DFT results

CuMnOS (space group Pm) was studied in PET-OMat-S (machine-learned potential) (remark: doubtful), where its volume of the unit cell equals 59.03 Å³, its number of atoms in the cell equals 4 and its volume per atom equals 14.76 Å³.
Within DFT (PBEsol), KBaScB₂O₆ (space group R3m) is found to have a unit cell volume (hexagonal axes, 33 atoms) of 410.5 Å³.
Within DFT (PBEsol), Al₂Hf₄CN (space group P3̄m1) (remark: doubtful) is found to have a volume of the conventional unit cell of 126.4 Å³, a number of atoms in the cell of 8 and a volume per atom of 15.81 Å³.
Within MACE-MPA-0 (machine-learned potential), RuZrSr₂O₆ (space group C2/m) is found to have a conventional cell volume (20 atoms) of 269.6 Å³.